At the HSE06 hybrid DFT level, orthorhombic TlGaO2 [Ima2, #46] shows a calculated band gap of 3.1 eV.
At the HSE06 hybrid DFT level, tetragonal CaZrPt2Al [I-4m2, #119] shows a calculated band gap of 0.0 eV.
At the HSE06 hybrid DFT level, CuTa2O6 [Imm2] shows a calculated band gap of 3.5 eV. In the lab, CuTa2O6 (phase not stated) shows a band gap of 2.4 eV.
At the HSE06 hybrid DFT level, a random alloy of CuAlTe1.5Se0.5 [I-42d] shows a calculated band gap of 2.0 eV.
At the DFT (PBEsol) level, rhombohedral NiMoO3 [R-3, #148] shows a calculated band gap of 0.0 eV.
At the an optimally tuned hybrid with spin-orbit coupling level, Zn2GeS4 [I-4] shows a calculated band gap of 3.5 eV.
At the HSE06 hybrid DFT level, monoclinic Ra2UF8 [C2/m, #12] shows a calculated band gap of 3.6 eV.
According to HSE06 hybrid DFT, trigonal PtRhSbO6 [P-31c, #163] has a calculated band gap of 2.3 eV.
At the r2SCAN meta-GGA level, cubic Mo4GaTe4Se4 [F-43m, #216] (ε_biax = -0.75% in the (001) plane) shows a calculated band gap of 0.0 eV.
At the HSE06 hybrid DFT level, tetragonal SrCaSi2P4 [I-4, #82] shows a calculated band gap of 2.0 eV.
According to HSE06 hybrid DFT, monoclinic Sr2CuRuO6 [Cm, #8] has a calculated band gap of 1.4 eV.
According to HSE06 hybrid DFT, tetragonal MgAs2 [I4122, #98] has a calculated band gap of 1.5 eV.
At the HSEsol level, trigonal Ba2CoZnO2S2 [P3m1, #156] (ε_biax = +1.2% in the (0001) plane) shows a calculated band gap of 2.8 eV.
According to r2SCAN+U, orthorhombic LiTiO2 [Fddd, #70] has a calculated band gap of 0.3 eV.
At the HSE06 hybrid DFT level, orthorhombic CsPbBr3 [Pnma] (+1.6% uniaxial strain along [001], other dimensions held) shows a calculated band gap of 3.8 eV.
According to r2SCAN meta-GGA, tetragonal TiMnH [P4/mmm, #123] (non-spin-polarized) has a calculated band gap of 0.0 eV.
At the PBE0 level, orthorhombic scandium oxysulfide [Immm, #71] shows a calculated band gap of 4.6 eV.
According to HSE06 hybrid DFT, monoclinic K3Sr2NpS6 [C2/m, #12] has a calculated band gap of 2.0 eV.
At the HSE06 hybrid DFT level, monoclinic CdPaBr6 [C2/m, #12] shows a calculated band gap of 2.8 eV.
At the DD-r2SCANH with spin-orbit coupling level, monoclinic AgMgGaTe3 [Cm, #8] shows a calculated band gap of 1.1 eV.
At the HSE06 hybrid DFT level, LiSrP [P-6m2] shows a calculated band gap of 1.4 eV.
At the r2SCAN meta-GGA level, monoclinic CaAg2CuF6 [P21/c, #14] shows a calculated band gap of 1.4 eV.
According to CAM-B3LYP, tetragonal CdHgZn2Se4 [P-42m, #111] (cell parameters taken from CdHgZn2S4) has a calculated band gap of 4.2 eV.
According to HSE06 hybrid DFT, orthorhombic LaY3Bi4 [Cmmm, #65] has a calculated band gap of 0.0 eV.
According to DFT-LDA, the (11-20) surface of TlCdAsBr6 [P312] (3.5 Å film) has a calculated band gap of 2.2 eV.
At the r2SCAN meta-GGA level, La2Ir5Ge4 [Fmmm] shows a calculated band gap of 0.0 eV.
At the HSE06 hybrid DFT level, the (110) surface of Pd8Zn2Sb [C2/m] (7.7 Å film) shows a calculated band gap of 0.0 eV.
According to WC, cubic indium [Pa-3, #205] has a calculated band gap of 0.0 eV. In the lab, In (I4/mmm) shows a band gap of 0 eV (a metal, no gap).
At the HSE06 hybrid DFT level, tetragonal RbSr2Nb3O10 [P4/mmm, #123] shows a calculated band gap of 3.0 eV.
At the DD-RSH-CAM level, TiV2O7 [Pa-3] shows a calculated band gap of 4.9 eV.
According to HSE06 hybrid DFT, orthorhombic PbTi2SnO6 [Amm2, #38] (ε_biax = +3.6% in the (001) plane) has a calculated band gap of 2.2 eV.
At the HSE06 hybrid DFT level, Tl2Ba2CuO6 [I4/mmm] shows a calculated band gap of 0.8 eV.